DFT results

1. monoclinic IrP2O5 in C2/m: r2SCAN+rVV10 magnetic moment 0.00 μ_B/atom
2. Mo2GaC MAX phase in P6_3/mmc, +2% uniaxial strain parallel to [1-100]: PET-OMat-S (machine-learned potential) lowest Γ-point phonon frequency excluding acoustic modes (imaginary reported as negative) 74.22 cm^-1